CsCl-type AgYb / DFT (r2SCAN) / reflectance (450 nm) 56 % / reflectance (550 nm) 55 % / reflectance (633 nm) 54 % / reflectance (650 nm) 57 %
SrCaCuGe3 (Fmmm) / DFT (r2SCAN) / reflectance (450 nm) 47 % / reflectance (550 nm) 45 % / reflectance (633 nm) 43 % / reflectance (650 nm) 43 %
AuCu3Sr2Sb4 (P-4m2) / DFT (r2SCAN) / reflectance (450 nm) 51 % / reflectance (550 nm) 44 % / reflectance (633 nm) 37 % / reflectance (650 nm) 36 %
PdNb14Ta (Cmmm) / DFT (r2SCAN) / reflectance (450 nm) 55 % / reflectance (550 nm) 61 % / reflectance (633 nm) 66 % / reflectance (650 nm) 66 %